Simulation summary

Calculations on Lu<sub>2</sub>Au<sub>2</sub>Sn in P4<sub>2</sub>/mnm, tetragonal with HSE06 (remark: doubtful: it includes the strain energy of another functional's geometry) yield an E<sub>form</sub> of -0.86 eV per atom.
With r2SCAN, we obtain for a randomly mixed alloy of Hf<sub>x</sub>Zr<sub>1−x</sub>SiO<sub>4</sub> (x = 0.625) in I4<sub>1</sub>/amd, tetragonal an E<sub>form</sub> of -3.44 eV per atom.
Calculations on MgLa4Ru in F-43m with BEEF-vdW (remark: doubtful: it includes the strain energy of another functional's geometry) yield an E<sub>form</sub> of -0.22 eV per atom.
With r2SCAN, we obtain for K2MnH9 in P-62m an E<sub>form</sub> of -0.17 eV per atom.
Calculations on Br$_{3}$Li$_{2}$Rb in Immm with r²SCAN+rVV10 yield an E<sub>form</sub> of -1.82 eV per atom.
With r2SCAN, we obtain for TiNb<sub>2</sub>Mn<sub>3</sub> in P4/mmm, tetragonal an E<sub>form</sub> of -0.03 eV per atom.
Calculations on ScTi<sub>3</sub>N<sub>5</sub> in Cmcm, orthorhombic with r2SCAN yield an E<sub>form</sub> of -1.78 eV per atom.
Calculations on La<sub>5</sub>In<sub>2</sub>Bi in I4/mcm, tetragonal with r2SCAN yield an E<sub>form</sub> of -0.68 eV per atom.
With r2SCAN, we obtain for Al<sub>4</sub>SiO<sub>8</sub> in C2/m, monoclinic an E<sub>form</sub> of -3.19 eV per atom.
Calculations on MgY<sub>2</sub>HfO<sub>6</sub> in R3, rhombohedral with HSE06 yield an E<sub>form</sub> of -3.48 eV per atom.
Calculations on BaAgInGa<sub>2</sub> in Imm2, orthorhombic with r2SCAN yield an E<sub>form</sub> of -0.42 eV per atom.
With r2SCAN, we obtain for YAg<sub>2</sub>InO<sub>4</sub> in P-3m1, trigonal an E<sub>form</sub> of -1.84 eV per atom.
Calculations on baddeleyite-type niobium oxynitride with r²SCANh yield an E<sub>form</sub> of -2.00 eV per atom.
Calculations on Sr2Pt3LiAs4 in P-4m2 with LDA (remark: doubtful: it includes the strain energy of another functional's geometry) yield an E<sub>form</sub> of -0.87 eV per atom.
Calculations on K<sub>2</sub>MgV<sub>3</sub>F<sub>12</sub> in C2/m, monoclinic with r²SCAN+U yield an E<sub>form</sub> of -3.26 eV per atom.
Calculations on BiPuO<sub>4</sub> in I4<sub>1</sub>/amd, tetragonal with r2SCAN yield an E<sub>form</sub> of -2.31 eV per atom.